Calculated properties

Mo1 O12 Se3 Y2 (P1̄, triclinic), fluorine at the oxygen position (F_O), 2i position, fractional coordinates 0.08, 0.6, 0.38 | r²SCAN with HSE06 band edges | FWHM at 300 K of the luminescence from hole capture by a centre of charge 0 0.72 eV
Cu2 Sc5 Te1 (I4/mcm, tetragonal) | r²SCAN | N(E_F) including spin-orbit coupling 0.42 per eV per atom
Ge2 Rh1 Zr2 (P4/mbm, tetragonal) | r²SCAN | first-neighbor distance r(Rh–Ge) 2.50 Å | first-neighbor distance r(Zr–Ge) 2.74 Å
AgZn2F5 (Cmcm) | r²SCAN | static k value 7.9
Ga1 Rh2 Sn1 (P4/mmm, tetragonal) | r²SCAN | V_zz at the Rh nucleus 0.45 ×10²¹ V/m² | electric field gradient asymmetry η at the rhodium nucleus 0.00 | V_zz at the Ga nucleus -0.54 ×10²¹ V/m² | electric field gradient asymmetry η at the gallium nucleus 0.00 | unsigned quadrupole coupling constant (QCC) of Ga 2.24 MHz | position of the highest-frequency peak in the gallium NQR spectrum 1.12 MHz
Rb1 S3 Te1 (P1̄, triclinic) | r²SCAN+rVV10 | enthalpy of formation -0.52 eV/atom
Al2 Ba1 Cd2 (I4/mmm, tetragonal) | HSE | lowest zone-center optical phonon frequency (negative if imaginary) 46.67 cm⁻¹
Th2Ag (I4/mcm) | r²SCAN | plasma energy ħω_p 4.04 eV | root-mean-square Fermi velocity 3.72 ×10⁵ m/s | resistivity–mean free path product (ρλ) 12.4 ×10⁻¹⁶ Ω m² | minimum plasma frequency 3.55 eV | maximum plasma frequency 4.87 eV | resistivity scaling figure of merit ρλ for the best axis 9.54 ×10⁻¹⁶ Ω m²
Br8 Cs3 K3 Mn1 (R3̄m, rhombohedral) | r²SCAN+U+rVV10 | Curie–Weiss temperature -0.44 K
Cu3 O4 Pd1 (Cmmm, orthorhombic) | r²SCAN+U | density 6.67 g/cm3 | decomposition energy ΔE_d (compound minus competing phases) 10 meV atom⁻¹
CaF2 (Pnma), Sc on Ca's site, in the growth that favours it most | r²SCAN with HSE06 band edges | formation energy in the +1 charge state with the Fermi level at the valence band maximum -6.70 eV | formation energy in the 0 charge state with the Fermi level at the valence band maximum 1.15 eV | formation energy in the -1 charge state with the Fermi level at the valence band maximum 10.45 eV | formation energy in the -2 charge state with the Fermi level at the valence band maximum 20.36 eV | formation energy in the -3 charge state with the Fermi level at the valence band maximum 30.45 eV
Cu1 Ge2 La1 Pt1 (I4̄m2, tetragonal) | r²SCAN | optical dielectric constant (real part, 633 nm) 1.1 | imaginary part of the dielectric function at 633 nm 13
tetradymite (Bi₂Te₂S), tin at the bismuth position (Sn_Bi), under the most favorable growth conditions for the defect | r²SCAN+rVV10 with HSE06 band edges (remark: further charges may be stable) | formation energy in the +1 charge state with the Fermi level at the valence band maximum 0.04 eV | formation energy in the 0 charge state with the Fermi level at the valence band maximum 0.51 eV | formation energy in the -1 charge state with the Fermi level at the valence band maximum 0.82 eV
wurtzite AlN (P63mc), Mg on Al's site | HSE (remark: further charges may be stable) | zero-phonon line (ZPL) for electron capture at q = 0 4.92 eV | lattice reorganization energy λ (e⁻ capture, initial q = 0) 0.71 eV | mean phonon energy E_ph for capture of an electron by the 0 charge state 76 meV | lower limit of the Huang-Rhys parameter for electron capture at q = 0 9.2 | classical ΔE_b for nonradiative electron capture at charge 0 6.29 eV | PL band maximum ħω_max for radiative capture of a CBM electron in charge state 0 4.21 eV
cubic GaP(100) covered by cubic RuAl(100), fit 2 | r²SCAN+rVV10 | shortest distance across the interface 2.27 Å | interface dipole 0.265 eV
ZrCuIn (P63mc), on the lattice of ZrAuIn | r²SCAN (remark: without LO-TO splitting) | maximum zone-center phonon frequency (no LO-TO splitting) 172 cm⁻¹
Co1 Fe14 Si1 (Cmmm, orthorhombic) | r²SCAN | Fe 3d contribution to N(E_F) in states per eV per Fe atom 0.49 | Co 3d contribution to N(E_F) in states per eV per Co atom 0.24 | Si 3p contribution to N(E_F) in states per eV per Si atom 0.25
full-Heusler Ru₂TiGe | GW (G0W0 from HSE06) | theoretical direct band gap 0.77 eV | quasiparticle weight at the valence band maximum 0.78 | quasiparticle residue at the bottom of the conduction band 0.75
α-stannous selenide (Pnma, orthorhombic), tin-on-selenium antisite (Sn_Se) | r²SCAN+rVV10 with HSE06 band edges | zero-phonon line for hole capture in charge state -1 0.53 eV | reorganisation energy λ for hole capture by a centre of charge -1 0.15 eV | mean phonon energy E_ph for capture of a hole by the -1 charge state 13 meV | PL peak position for radiative hole capture by the -1 charge state 0.39 eV
amorphous C43Si36H21 at 2.476 g/cm³ | r²SCAN with HSE06's shift (remark: a learned potential made the glass; this method failed a lab check: refractive index) | RI at 633 nm 2.490
SnSi3 (Pmmn), (100) surface, 12.1 Å film, hydrogen-capped | HSE | theoretical band gap 1.62 eV
TaN (P63/mmc), (20-23) surface | r²SCAN | surface formation energy 2.77 J/m^2
BaMnWO6 (P312), +2% uniaxial strain along [11-20], other dimensions held | HSE | theoretical band gap 3.64 eV
Ag2 Au5 Ba12 (C2/m, monoclinic) | r²SCAN | energy above the convex hull 55 meV atom⁻¹ | atomization energy per atom 2.93 eV/atom | density 5.46 g/cm3 | E_form (SOC) -0.442 eV/atom
Cd3Dy (Fm-3m) | GGA-PBEsol (remark: not the ground state) | largest atomic spin magnetic moment 4.560 μ_B
rhombohedral cobalt zirconium hexafluoride (R3̄, rhombohedral) | GW (G0W0 from r²SCAN) | theoretical band gap 6.19 eV
HfZr2Ni4Bi4 (I-42m) | r²SCAN (remark: without LO-TO splitting) | maximum zone-center phonon frequency (no LO-TO splitting) 220 cm⁻¹
cubic InP(110) covered by cubic SrF₂(110) | r²SCAN+rVV10 | W_sep 0.762 J/m^2 | shortest distance across the interface 2.24 Å | interface dipole -2.03 eV
Ba1 Cd2 Fe1 H8 (P3̄m1, trigonal) | r²SCAN | V_zz at the Ba nucleus -9.24 ×10²¹ V/m² | electric field gradient asymmetry η at the barium nucleus 0.00 | unsigned quadrupole coupling constant (QCC) of Ba 52.7 MHz | position of the highest-frequency peak in the barium NQR spectrum 26.4 MHz | V_zz at the Fe nucleus -1.62 ×10²¹ V/m² | electric field gradient asymmetry η at the iron nucleus 0.00
Ni1 Si1 Zr1 (P4/nmm, tetragonal) | rMS-RPBEl | average DOS within approximately ±0.2 eV of the Fermi level 0.573 states/eV per atom
hafnium oxysulfide (HfOS) (P2₁3, cubic) | DD-r²SCANH with spin-orbit coupling | difference between the lowest direct and fundamental band gaps (E_dir − E_g) in DD-r2SCANH 0.80 eV
Au2 Sb1 Sr2 (C2/m, monoclinic) | r²SCAN+rVV10 | electron occupation of the 5d subshell per gold atom 9.8 | occupied Au 5d band center relative to the Fermi level -4.39 eV | electron occupation of the 5s subshell per antimony atom 1.8 | occupied Sb 5s band center relative to the Fermi level -9.26 eV | electron occupation of the 5p subshell per antimony atom 4.5 | occupied Sb 5p band center relative to the Fermi level -2.37 eV